{"formula": "HfNb2H4", "sg": "I41/a", "xc": "r2SCAN meta-GGA", "unit cell volume [Å³]": 268.8, "number of formula units Z": 4}
{"formula": "MoS2", "sg": "P-6m2", "xc": "rev-vdW-DF2", "unit cell volume [Å³]": 58.51, "number of atoms in the cell": 3, "volume per atom [Å³]": 19.50}
{"formula": "NbTiO4", "sg": "Pc", "xc": "DFT (PBEsol)", "unit cell volume (Z = 2) [Å³]": 132.7}
{"formula": "Sb2AlNAs2", "sg": "P3m1", "xc": "DFT-LDA", "unit cell volume [Å³]": 132.8, "number of atoms in the cell": 6}
{"formula": "TiHfSrBaO6", "sg": "Pmmm", "xc": "AM05+U", "unit cell volume [Å³]": 133.0, "number of formula units Z": 1}
{"formula": "B20 OsSi", "xc": "optB86b-vdW", "unit cell volume [Å³]": 109.0, "number of formula units Z": 4, "volume per atom [Å³]": 13.63}
{"formula": "Nb3BiSbTe5", "sg": "Fmm2", "xc": "r2SCAN+rVV10", "unit cell volume (80 atoms) [Å³]": 1944}
{"formula": "Ba3Hf3AsP5", "sg": "Cm", "xc": "PET-OMat-S (machine-learned potential)", "unit cell volume [Å³]": 602.4, "number of formula units Z": 2, "volume per atom [Å³]": 25.10}